Simulation summary

Task: estimate the SevenNet-0 (machine-learned potential) result for CuGePSe [R3m] (on the lattice of CuGePS).
Answer: lowest optical-branch frequency at the BZ center (negative for an imaginary mode) 37.96 1/cm

Q: What does DFT (r2SCAN) give for Cu2Ag5Au5 [C2/m]?
A: The Cu-3d N(E_F) per eV per Cu atom is 0.082, the Ag-4d N(E_F) per eV per Ag atom is 0.044 and the Au-5d N(E_F) per eV per Au atom is 0.067.

Q: What does DFT (PBEsol) give for MgNi4Sb [F-43m]?
A: The formation energy from the elements is -0.1 eV per atom.

Q: What does r2SCAN + spin-orbit coupling give for Ru2Ge3 [Pbcn]?
A: The spin-orbit-induced spin splitting in the valence band is 0.00 meV, the valence-band spin-splitting coefficient α is 0.00 eV Å, the magnitude of the conduction-band spin splitting is 0.00 meV and the linear spin-splitting coefficient of the conduction band is 0.00 eV Å.

Task: estimate the r2SCAN + spin-orbit coupling result for holes in YP5 [P21/m] (remark: The undoped crystal's own electrons and holes change the coefficient by 10 μV/K or more up to 10¹⁹ per cm³ at 600 K and up to 10²⁰ at 900 K, and the second set's often at heavier doping and lower temperature too. Those values, of which some even have their sign reversed, hang on the gap, and on giving electrons and holes the same relaxation time. r2SCAN usually makes a gap too narrow. HSE06 gives these bands a gap of 0.70 eV).
Answer: maximum power factor divided by relaxation time at 300 K with a Seebeck coefficient magnitude of at least 100 μV/K 3.6 ×10¹⁰ W/(m K² s)

Task: estimate the DFT (r2SCAN) result for ScHf5N6 [C2/m].
Answer: Sc 3d PDOS per atom integrated over occupied states 1.6, mean energy of the filled scandium 3d states measured from the Fermi level -4.36 eV, Hf 5d PDOS per atom integrated over occupied states 2.4, mean energy of the filled hafnium 5d states measured from the Fermi level -4.77 eV, N 2p PDOS per atom integrated over occupied states 4.2 and mean energy of the filled nitrogen 2p states measured from the Fermi level -5.71 eV

Q: What does DFT (r2SCAN) give for the Nb8Tc(211) surface [I4/mmm]?
A: The E_vac − E_F is 4.0 eV.

Q: What does DFT (r2SCAN) give for FeSbSe [P21/c] (at 300 K)?
A: The median mean free path of heat carriers is 91 nm, the median group velocity of heat-carrying phonons is 3.0 km/s and the median phonon scattering time for heat-carrying modes is 28 ps.

Q: What does r2SCAN+rVV10 give for RbKVSe2S [C2/m]?
A: The energy separation between the two highest valence bands is 0.97 eV.

Task: estimate the DFT (r2SCAN) result for double perovskite Ba2ErRuO6.
Answer: DOS effective mass m_d* of the conduction band 1.5 m_e, conduction band effective density of states N_c at 300 K 4.6e+19 cm⁻³, ΔE to next CB (same spin) 0.51 eV, hole effective mass m_p* 2.6 m_e, density of states effective mass of holes 3.4 m_e and effective density of states for holes at T = 300 K 1.5e+20 cm⁻³

Q: What does r2SCAN+rVV10 with HSE06 band edges give for a V3B2(100) (P4/mbm)/KBr(100) (Fm-3m) Schottky contact (remark: this method failed a lab check: a barrier's change between two metals on one substrate)?
A: The n-SBH is 1.00 eV and the p-SBH is 4.52 eV.

Task: estimate the DFT (r2SCAN) result for YPd5Ge2 [Immm].
Answer: stiffness coefficient c44 36.6 GPa, stiffness coefficient c55 68.6 GPa and stiffness coefficient c66 44.8 GPa

Q: What does DFT (r2SCAN) give for the chalcopyrite LiInSe2(101) surface?
A: The surface energy per unit area is 0.5 J m-2.

Task: estimate the r2SCAN+rVV10 result for Sr2InUS6 [R3].
Answer: formation energy relative to the convex hull 51 meV per atom, cohesion energy 4.81 eV per atom, ρ 4.70 g/cc and formation energy with SOC -1.716 eV per atom

Task: estimate the DFT (r2SCAN) result for La2Pt3AgSn4 [P-4m2].
Answer: CIELAB lightness L* 76, a* (CIELAB colour) -3, b* value 11 and C* (CIELAB color) 11

Q: What does DFT (r2SCAN) give for Sr6Os2ON6 [R-3]?
A: The V_zz at the Sr nucleus is -4.91 ×10²¹ V/m², the EFG asymmetry parameter η at the Sr site is 0.24, the Sr quadrupolar coupling constant C_Q (absolute value) is 36.2 MHz, the highest pure quadrupole resonance frequency of strontium is 6.00 MHz, the V_zz at the O nucleus is 0.39 ×10²¹ V/m² and the EFG asymmetry parameter η at the O site is 0.00.

Task: estimate the DFT (r2SCAN) result for a Ta-on-Hf substitution complexed with an Al-on-Hf substitution (TaHf–AlHf) in HfO2 [Pca21] (remark: some electrons of Al_Hf–Ta_Hf(-4) may be the host's own; Al_Hf–Ta_Hf(-4) may not be converged; some electrons of Ta_Hf(-3) may be the host's own).
Answer: binding energy of the complex for Al_Hf[-] + Ta_Hf[3-] ⇌ (Al_Hf-Ta_Hf)[4-] (energy released on pairing) -0.14 eV

Q: What does r2SCAN+U give for olivine MnFeSiO4?
A: The formation energy from the elements is -2.4 eV per atom.

Task: estimate the r2SCAN+U result for LiLa4CoO8 [Cmmm].
Answer: La 5d PDOS per atom integrated over occupied states 1.2, DOS-weighted average of E − E_VBM over occupied La 5d states -2.58 eV, La 4f PDOS per atom integrated over occupied states 0.2, DOS-weighted average of E − E_VBM over occupied La 4f states -1.72 eV, Co 3d PDOS per atom integrated over occupied states 7.0 and DOS-weighted average of E − E_VBM over occupied Co 3d states -2.93 eV

Task: estimate the DFT (r2SCAN) result for BaAlRuO6 [P312].
Answer: formation energy relative to the convex hull 95 meV per atom, cohesion energy 5.26 eV per atom and ρ 4.77 g/cc

Q: What does DFT (r2SCAN) give for La2Ru2B2C [C2/m]?
A: The La-5d N(E_F) per eV per La atom is 0.61, the La-4f N(E_F) per eV per La atom is 0.069, the Ru-4d N(E_F) per eV per Ru atom is 0.49, the B-2p N(E_F) per eV per B atom is 0.23 and the C-2p N(E_F) per eV per C atom is 0.15.

Task: estimate the DFT (r2SCAN) result for chalcopyrite MgSnP2.
Answer: V_zz at the Mg nucleus 0.37 ×10²¹ V/m², EFG asymmetry parameter η at the Mg site 0.00, Mg quadrupolar coupling constant C_Q (absolute value) 1.78 MHz, highest pure quadrupole resonance frequency of magnesium 0.535 MHz, V_zz at the Sn nucleus 0.125 ×10²¹ V/m² and EFG asymmetry parameter η at the Sn site 0.00

Task: estimate the DFT (r2SCAN) result for Sr2SnGe2 [Cmmm].
Answer: DOS(E_F) (with SOC) 0.29 per eV per atom

Task: estimate the r2SCAN + spin-orbit coupling result for electrons in CsBeF3 [Pnma].
Answer: max. power factor/τ (T = 300 K) 3.0 ×10¹⁰ W/(m K² s), max. power factor/τ (T = 600 K) 8.8 ×10¹⁰ W/(m K² s) and max. power factor/τ (T = 900 K) 16 ×10¹⁰ W/(m K² s)

Task: estimate the DFT (r2SCAN) result for CsCr3S5 [C2/m].
Answer: DOS effective mass m_d* of the conduction band 2.8 m_e, conduction band effective density of states N_c at 300 K 1.2e+20 cm⁻³, ΔE to next CB (same spin) 0.13 eV, energy offset to the CBM of the other spin channel 0.06 eV, hole effective mass m_p* 3.1 m_e and density of states effective mass of holes 3.9 m_e

Q: What does DFT (r2SCAN) give for Ta3FeN [Cmcm]?
A: The Ta-5d N(E_F) per eV per Ta atom is 0.57, the Fe-3d N(E_F) per eV per Fe atom is 0.79 and the N-2p N(E_F) per eV per N atom is 0.051.

Q: What does PBEsol+DMFT at 600 K with a fixed double counting give for MnFe5 [P4/mmm] (double counting: fixed, bands: pbesol, kelvin: 600)?
A: The magnetic-ion share of the DMFT DOS at the gap edge where that share is smaller (0 if gapless or if a wide band sets the gap) is 0.00 %.

Q: What does DFT (r2SCAN) give for Cu3Au-type Mn3Rh?
A: The ħω_p is 3.83 eV, the r.m.s. Fermi speed is 4.70 ×10⁵ m/s, the ρ_0 × λ is 16.8 ×10⁻¹⁶ Ω m² and the spin polarisation of the current is -49 %.

Task: estimate the DFT (PBEsol) result for Ba3SrTaNbS9 [P3m1].
Answer: orientationally averaged effective hole mass (harmonic average) 0.706 m_e

Q: What does DFT (r2SCAN) give for the Zr6ON2(012) surface [Pnnm]?
A: The surface energy per unit area is 2.2 J m-2.

Task: estimate the PBEsol + spin-orbit coupling result for La3As2Te [P-3m1].
Answer: maximum phonon energy 22 meV

Task: estimate the r2SCAN+rVV10 result for SrCa2Br6 [C2/m].
Answer: formation energy relative to the convex hull 25 meV per atom, cohesion energy 4.01 eV per atom and ρ 3.55 g/cc